First-principles data

formula	space group	system	method	remark	result
SrPb3S4	Cmmm	-	HLE17	doubtful	hole conductivity effective mass (directional harmonic mean) 0.236 m_e
Ca2MgH6	P-3m1	-	rSCAN	-	hole conductivity effective mass (directional harmonic mean) 0.416 m_e
Pb2Sn6Se7S	Cm	+1% biaxial strain in the (010) plane	rev-vdW-DF2	-	hole conductivity effective mass (directional harmonic mean) 0.197 m_e; E_strained − E_unstrained 0.814 meV/atom; mean in-plane stress σ_∥ (positive = tensile) 0.491 GPa
InAl4P3Sb2	R3m	-	AK13	-	hole conductivity effective mass (directional harmonic mean) 0.329 m_e
CsNaSe	P-6m2	-	MS-B86bl	-	hole conductivity effective mass (directional harmonic mean) 0.997 m_e
CsPb2F5	I4/mmm	-	r2SCAN meta-GGA	-	hole conductivity effective mass (directional harmonic mean) 0.884 m_e
C6H4Br2S	P21/c	-	DFT-LDA	-	hole conductivity effective mass (directional harmonic mean) 2.512 m_e
In2Al2PSb3	Pmm2	-	DFT-LDA	-	hole conductivity effective mass (directional harmonic mean) 0.107 m_e
InGa5Te3Se3	Cm	-	vdW-DF-cx	-	hole conductivity effective mass (directional harmonic mean) 0.389 m_e
Pb2Zn2S3Se	R3m	-	HLE16	-	hole conductivity effective mass (directional harmonic mean) 1.236 m_e
BGe2P	I-42d	-	DFT (PBEsol)	-	hole conductivity effective mass (directional harmonic mean) 0.218 m_e; Voigt–Reuss–Hill shear modulus 82.43 GPa; VRH-averaged elastic modulus E 196.7 GPa; C11 191.6 GPa; C12 66.83 GPa; C13 64.15 GPa
KAgZn3S4	Cm	-	r2SCAN+rVV10	doubtful	hole conductivity effective mass (directional harmonic mean) 1.139 m_e
WTeO6	Cmmm	-	DFT (PBEsol)	doubtful	hole conductivity effective mass (directional harmonic mean) 1.684 m_e
AgCuIn2S2Te2	C2	-	r2SCAN meta-GGA	-	hole conductivity effective mass (directional harmonic mean) 0.165 m_e; maximum zone-centre vibrational frequency of the computational cell 284.3 cm-1
minium (Pb3O4)	-	-3.6% uniaxial strain along [110], other dimensions held	r2SCAN meta-GGA	-	hole conductivity effective mass (directional harmonic mean) 1.025 m_e; E_strained − E_unstrained 7.140 meV/atom; σ (uniaxial, tension positive) -3.144 GPa
Ba4Se3Te	Pmmm	-	DFT (PBEsol)	-	hole conductivity effective mass (directional harmonic mean) 0.438 m_e; Voigt–Reuss–Hill shear modulus 21.30 GPa; VRH-averaged elastic modulus E 53.79 GPa; isotropic Poisson ratio (VRH) 0.262; longitudinal sound velocity v_l (polycrystalline) 3.582 km s⁻¹
SnPS3	R-3	-	r2SCAN+rVV10	-	hole conductivity effective mass (directional harmonic mean) 0.683 m_e
Rb2SCl4I2	I4/mmm	-	DFT (PBEsol)	-	hole conductivity effective mass (directional harmonic mean) 0.155 m_e; Voigt–Reuss–Hill shear modulus 7.97 GPa; VRH-averaged elastic modulus E 20.74 GPa; isotropic Poisson ratio (VRH) 0.301
CsYMgSe3	Cmcm	-	r2SCAN meta-GGA	-	hole conductivity effective mass (directional harmonic mean) 0.810 m_e; maximum zone-centre vibrational frequency of the computational cell 346.2 cm-1
Al7AsSb6	I-4m2	-	r2SCAN meta-GGA	-	hole conductivity effective mass (directional harmonic mean) 0.217 m_e
MgSiO3 post-perovskite	Cmcm	-	EV93	doubtful	hole conductivity effective mass (directional harmonic mean) 1.149 m_e
LiFeBr2I2	C2	-0.75% biaxial strain in the (001) plane	vdW-DF2	-	hole conductivity effective mass (directional harmonic mean) 2.242 m_e; largest local magnetic moment (spin contribution) 3.533 μB
Pb2ZnO2Cl2	C2/m	-	DFT-LDA	-	hole conductivity effective mass (directional harmonic mean) 0.944 m_e
Al2Si2S5O	Cm	-	r2SCAN meta-GGA	-	hole conductivity effective mass (directional harmonic mean) 0.618 m_e; maximum zone-centre vibrational frequency of the computational cell 744.9 cm-1; ΔH_mix relative to AlSiO3 (P-31m) and AlSiS3 (P-31m) 75.40 meV/atom
Ga3Al3P4Sb2	P3m1	-	r2SCAN meta-GGA	doubtful: the gap is so narrow that the bands may be inverted	hole conductivity effective mass (directional harmonic mean) 0.242 m_e
GaIn2B2N5	Cm	-	r2SCAN meta-GGA	doubtful	hole conductivity effective mass (directional harmonic mean) 0.378 m_e
LaSn2BiO6	R-3	on the lattice of LaSn2TaO6	r2SCAN meta-GGA	-	hole conductivity effective mass (directional harmonic mean) 1.414 m_e
SrAg2Se2	I4/mmm	-	r2SCAN meta-GGA	-	hole conductivity effective mass (directional harmonic mean) 0.816 m_e; median of the optical transition energies 4.432 eV
KLiZnTe2	P3m1	-	mBJ+SOC	-	hole conductivity effective mass (directional harmonic mean) 0.572 m_e
Ga2S2Te	I41md	-3% biaxial strain in the (110) plane	DFT (PBEsol)	-	hole conductivity effective mass (directional harmonic mean) 0.434 m_e; mean in-plane stress σ_∥ (positive = tensile) -1.834 GPa
BaSr3Bi2O	Immm	-	r2SCAN+rVV10	-	hole conductivity effective mass (directional harmonic mean) 0.246 m_e
PbMgSSe	C2/m	-	r2SCAN meta-GGA	-	hole conductivity effective mass (directional harmonic mean) 0.582 m_e